Formula; Space group; Theory; Remark; Magnetic moment [μB per formula unit]
SiTiW; I4mm, no. 107; r2SCAN; -; 0.00
Co₂Fe₃MnNi₄; Pmm2, no. 25; HSE03; another spin order may be lower; 19.95
B₄GdMo; Pbam, no. 55; r2SCAN; the magnetic order is undecided; 0.00
O₄SiSn; P3₁21, no. 152; r2SCAN; -; 0.00
CoBr₂·2H₂O; C2/m, no. 12; r²SCAN+rVV10; -; 0.00
Bi₃Ga₄Sb; P-43m, no. 215; r²SCAN+rVV10; -; 0.00
Hf₃O₈Si; I-42m, no. 121; r2SCAN; -; 0.00
Ba₃MnO₉Rh₂; P6₃/mmc, no. 194; r2SCAN; -; 0.00